Computed values

* Zn2V9Si16 (space group P1, No. 1), far configuration: DFT (r2SCAN) closest separation of the Zn atom pair 4.087 angstrom